Simulation summary

| formula | space group | theory | result |
|---|---|---|---|
| Cu2MgGeTe4 | I-42m, tetragonal | r²SCAN+rVV10 | cell volume 449.0 Å³; number of formula units Z 2 |
| ordered Mg0.6Zn0.4O | R-3m, rhombohedral | r2SCAN meta-GGA | cell volume (hexagonal axes) 283.6 Å³; number of atoms in the cell 30 |
| NaP3 | I4/mcm | r2SCAN meta-GGA | cell volume 413.0 Å³; number of atoms in the cell 16 |
| Cr2MoO9 | Cmmm | DFT (PBE) | cell volume (Z = 2) 328.6 Å³ |
| Cs2NiI4 | P2_1/m, monoclinic | r²SCAN+rVV10 | cell volume 615.3 Å³; number of atoms in the cell 14 |
| HfNbAu | P4/nmm, tetragonal | SevenNet-0 (machine-learned potential) | cell volume (6 atoms) 114.7 Å³ |
| C15 TiCo2 | Fd-3m | MS1 | cell volume (Z = 8) 283.1 Å³ |
| Ta6BSi2 | P-62m | SevenNet-l3i5 (machine-learned potential) | cell volume 141.4 Å³; number of formula units Z 1 |